Computed values

orthorhombic MgGeN₂, N interstitial (Nᵢ) by HSE06 => E(1+/2+) - E_VBM 0.85 eV, E_CBM - E(1+/2+) 3.29 eV, E(0/1+) - E_VBM 1.54 eV, E_CBM - E(0/1+) 2.60 eV, E(1-/0) - E_VBM 2.83 eV, E_CBM - E(1-/0) 1.32 eV
rhombohedral Ni₃Se₂ (011̄2)/rhombohedral B (112̄0) by r²SCAN+rVV10 => minimum atom–atom distance between film and substrate 1.98 Å, dipole-induced potential shift at the interface 0.681 eV
MnMoCo2Ni4 (P4/mmm), 2 + 2 superlattice by PET-OMat-S (machine-learned potential) => V/N 12 A^3/atom
Ga₃P₂As (P6₃mc), Cd at the Ga position (CdGa) (next to 1 As and 3 P), 1 in 24 by MN15 (remark: doubtful) => total spin moment per cell 0.000 μ_B, largest single-site spin moment (m_max) 0.000 μ_B
KBiGeS4 (P21/c) by HSE06 => calculated minimum direct energy gap 2.70 eV, calculated fundamental gap including spin–orbit effects 2.16 eV, calculated minimum direct band gap with spin-orbit coupling 2.30 eV
ordered In₀.₅Al₀.₅Sb (R3m) by r2SCAN => powder d_eff 116 pm/V, max. d_SHG (all polarizations parallel) 176 pm/V, Miller's delta 0.087 pm/V
PoO(TeO₃) (P2₁2₁2₁) by r²SCAN+rVV10 => formation energy from the elements -1.1 eV atom⁻¹
Rb₂TlInTe₂ (Pm) by PET-OMat-S (machine-learned potential) => formation energy from the elements -0.6 eV atom⁻¹
CuAgHgSiSe₂Te₂ (Aem2) by r2SCAN => mean separation ⟨d⟩ between silver and its 4 closest neighbors 2.765 Å
Si-I, Ge–In complex (GeSi–InSi) by r2SCAN => binding energy (energy released on pairing) for Ge_Si× + In_Si′ → (Ge_Si-In_Si)′ 0.03 eV
BaYbMnSe₃ (Cmcm) by r²SCAN+rVV10 => maximum local spin magnetic moment μ_spin within a sphere 4.06 μ_B
Na2HgGeS4 (I-42m) by optPBE-vdW => formation energy from the elements -0.7 eV atom⁻¹
Ba2SrAl2As4 (C2/m) by HSE06 => optical dielectric constant 8.54, refractive index (RI) 2.92, birefringence Δn 0.241, sub-bandgap reflectance 0.240, electronic polarizability volume 42.9 Å³ per formula unit
MoAs4 (C2/c) by r2SCAN => Drude plasma energy ħΩ_p 1.37 eV, rms band velocity at the Fermi level 3.19 ×10⁵ m/s, ρ_0 × λ 88.0 ×10⁻¹⁶ Ω m², minimum unscreened plasma frequency 1.17 eV, highest plasma frequency ω_p in any direction 1.57 eV, product of bulk resistivity and mean free path (ρ_0λ) along the optimal axis 67.7 ×10⁻¹⁶ Ω m²
LiY₂IrO₆ (P2₁/c) by r2SCAN => θ_CW -13 K
Ca₂InN (Cmcm) by r2SCAN => absolute value of the nuclear quadrupole coupling constant of nitrogen 0.846 MHz, highest-frequency N NQR line 0.797 MHz